First-principles data

MgHf2Ir (Fm-3m) was studied in DFT (PBEsol), where its elastic constant C44 equals 26.36 GPa, its Drude plasma energy (mean over directions) equals 3.505 eV, its resistivity times mean free path, ρλ (mean over directions) equals 12.30 10⁻¹⁶ Ω m², its Poisson's ratio (Hill average) equals 0.408, its longitudinal speed of sound in a polycrystal equals 3.767 km/s and its transverse speed of sound in a polycrystal equals 1.483 km/s.
Within DFT (r2SCAN), Tl2Ba2O5 (Pnma) is found to have a gap slope with pressure of -72.9 meV/GPa, a calculated gap slope with log volume of 5.75 eV, a calculated least direct gap slope with log volume of 5.75 eV and a hydrostatic bulk modulus of 78.8 GPa.
Within hybrid DFT (HSE06), a Lu-for-La substitution in a-La40O60 (remark: this method failed its lab check; a learned potential made the glass; the carrier often lies away from the defect) is found to have a standard deviation over sites of the transition level above valence band (0/-1) of 0.13 eV.
Within DFT (r2SCAN), NaEu2AlP3 (C2/m) is found to have a states at the Fermi level per eV per atom of its element (Eu 5d) of 0.079, a states at the Fermi level per eV per atom of its element (Eu 4f) of 0.97, a states at the Fermi level per eV per atom of its element (Al 3p) of 0.013 and a states at the Fermi level per eV per atom of its element (P 3p) of 0.067.
Within DFT (r2SCAN), SrCu2P2 (P4/nmm) is found to have an absorption of a small sphere in water (400 to 700 nm) of 16 μm²/μm³ and an absorption of a small sphere in water (700 to 1350 nm) of 11 μm²/μm³.
Within r²SCAN+rVV10 shifted to the HSE06 gap, Rb2ThBr4F2 (C2/m) is found to have an onset of direct absorption at 1 per μm of 5.57 eV, a calculated onset above band gap of 0.47 eV, an onset of direct absorption at 10 per μm of 5.88 eV, a direct absorption at 589 nm of 0.00 per μm and an efficiency of an ideal solar cell 0.5 μm thick by direct absorption of 0.0 %.
Within DFT (r2SCAN), Bi3AsO7 (P-1) is found to have an energy above hull of 63 meV/atom, a cohesive energy of 4.00 eV/atom, a density of 8.64 g/cm³ and a formation energy with spin-orbit coupling of -1.181 eV/atom.
Rb2CuFe(CN)6 (I4/mmm) was studied in r²SCAN shifted to the HSE06 gap, where its onset of direct absorption at 1 per μm equals 5.88 eV, its calculated onset above band gap equals 2.23 eV, its onset of direct absorption at 10 per μm equals 5.97 eV, its direct absorption at 589 nm equals 0.00 per μm and its efficiency of an ideal solar cell 0.5 μm thick by direct absorption equals 0.0 %.